Simulation summary

| crystal | space group | system | theory | result | observed |
|---|---|---|---|---|---|
| monoclinic Y2O3 | - | +1.5% uniaxial deformation along [100] | HSE06+BSE | binding energy of the lowest zero-momentum exciton 0.606 eV; refractive index at 589 nm including excitonic effects 2.074 | unstrained Y2O3 (B, C2/m): refractive index 1.97 (at 589 nm) |
| CsYHgF6 | P312 | +2% uniaxial strain along [0001] | HSE06+BSE | binding energy of the lowest zero-momentum exciton 2.306 eV; lowest bright exciton energy 3.812 eV; refractive index at 589 nm including excitonic effects 1.541 | - |
| scheelite-type YVO4 | I41/a | +2.4% biaxial strain in the (100) plane | HSE06+BSE | binding energy of the lowest zero-momentum exciton 1.053 eV; lowest bright exciton energy 3.787 eV; refractive index at 589 nm including excitonic effects 2.247 | unstrained YVO4 (tetragonal, I41/amd): refractive index 2.1 (single crystal, average index) |
| rhombohedral CsNa2BiBr6 | R3 | - | HSE06+BSE | binding energy of the lowest zero-momentum exciton 1.373 eV; lowest bright exciton energy 3.183 eV; refractive index at 589 nm including excitonic effects 2.111 | - |
| B-Ta2O5 | C2/c | - | G0W0+BSE | binding energy of the lowest zero-momentum exciton 0.610 eV; lowest bright exciton energy 4.240 eV; refractive index at 589 nm including excitonic effects 2.346 | Ta2O5 (phase not stated): refractive index 2.28 (at 400 nm) |
| tetragonal CHN | I4mm | at 1 GPa | HSE06+BSE | binding energy of the lowest zero-momentum exciton 4.113 eV; lowest bright exciton energy 5.325 eV; refractive index at 589 nm including excitonic effects 1.662 | - |
| triclinic C2H6N10S2 | P-1 | ε_biax = +1% in the (001) plane, all other strains zero | HSE06+BSE | binding energy of the lowest zero-momentum exciton 1.368 eV; lowest bright exciton energy 2.156 eV | - |
| cubic Ba2GaNbO6 | Fm-3m | - | HSE06+BSE | binding energy of the lowest zero-momentum exciton 0.833 eV; refractive index at 589 nm including excitonic effects 2.264 | - |